Simulation summary

When amorphous In34Sn34Zn32 oxide is calculated with r2SCAN+rVV10 (remark: a learned potential made the glass), the electronic dielectric constant is 4.41 and the static dielectric constant is 16.9.

We ran r²SCAN on ZrV$_{4}$Ru$_{5}$ [No. 123] and found that its resistivity times mean free path along worst axis is 33.1 ×10⁻¹⁶ Ω m².

When CuAg$_{2}$ [No. 139] is calculated with r²SCAN, the mean interband ε2 from 800 to 2500 nm is 6.8.

When Fe(BC$_{4}$N$_{4}$)$_{2}$·2H$_{2}$O [No. 122] is calculated with r2SCAN+rVV10, the electron effective mass is 36.00 electron masses.

We ran r2SCAN+SOC on ScTi$_{2}$Fe$_{9}$ [No. 166] and found that its spin magnetisation is 1.26 T.

We ran r2SCAN+rVV10 on Rb2PoBr6 [I4/m] and found that its energy above hull is 0.0 meV/atom, its cohesive energy is 2.71 eV/atom, its density is 4.53 g/cm³ and its formation energy with spin-orbit coupling is -1.210 eV/atom.

We ran r2SCAN+rVV10 on NaAcI$_{4}$ [No. 12] and found that its hole density of states mass is 2.4 m_e, its effective density of valence states at 300 K is 9.4e+19 per cm³ and its distance to the next valence band is 0.27 eV.

We ran r²SCAN on CuIn$_{2}$Si$_{2}$N$_{5}$ [No. 36] and found that its volume is 12.4 Å³ per atom.

We ran GGA-PBEsol on MgCd$_{2}$ZnS$_{4}$ [No. 6] and found that its formation energy is -0.87 eV per atom.

We ran r²SCAN on Ti$_{5}$Os$_{2}$ [No. 166] and found that its mean Bader basin volume (Ti) is 11.5 Å³ and its mean Bader basin volume (Os) is 25.4 Å³.

We ran r2SCAN+D4 on CsLiSO$_{4}$ [No. 216] (remark: doubtful) and found that its hole mass (harmonic mean over directions) is 2.838 m_e.

When the point defect $\mathrm{Ge_{i}}$ in cristobalite-like GeSe$_{2}$ [No. 122] (at the defect's most favorable μ limit) is calculated with r2SCAN+rVV10 with HSE06 band edges, the formation energy with Fermi level in mid gap is 1.92 eV.